First-principles data

Calculations on La4Ga2O9 [P21/c] with r2SCAN yield a total magnetic moment of 0.00 μB per formula unit.
Calculations on GeSbTe [Imm2] with r2SCAN+rVV10 yield a total magnetic moment of 0.00 μB per formula unit.
With r2SCAN, we obtain for Ca3NbO6 [Cmc21] a total magnetic moment of 0.00 μB per formula unit.
With r2SCAN+rVV10, we obtain for Ba2CaTe3 [P-3m1] a total magnetic moment of 0.00 μB per formula unit.
Calculations on CsH2PO4 [P21] with r2SCAN+rVV10 yield a total magnetic moment of 0.00 μB per formula unit.
Calculations on La12Fe6Sn [Im-3] with r2SCAN yield a total magnetic moment of 0.00 μB per formula unit.
With HSE06, we obtain for LiAlO2 [I41/amd] a total magnetic moment of 0.00 μB per formula unit.
With r2SCAN, we obtain for Ca2VO4Br [Pbcm] a total magnetic moment of 0.00 μB per formula unit.
With r2SCAN, we obtain for RbNaAl2Si2 [Pmma] a total magnetic moment of 0.00 μB per formula unit.
With r2SCAN, we obtain for quaternary Heusler CrFeCoGe (remark: another spin order may be lower) a total magnetic moment of 3.00 μB per formula unit.
Calculations on ScTiMn4 [F-43m] with WC (remark: another spin order may be lower) yield a total magnetic moment of 1.53 μB per formula unit.
With PBE, we obtain for HgGeB2O6 [I212121] a total magnetic moment of 0.00 μB per formula unit.
Calculations on BaZr2SnSe6 [P21/m] with HSE06+D3 yield a total magnetic moment of 0.00 μB per formula unit.
Calculations on Bi2Ti2O7 [P41212] with r2SCANh yield a total magnetic moment of 0.00 μB per formula unit.
With r2SCAN, we obtain for AcVO4 [Pnma] a total magnetic moment of 0.00 μB per formula unit.
Calculations on Na2BaVSe4 [I-42m] with r2SCAN+rVV10 yield a total magnetic moment of 1.00 μB per formula unit.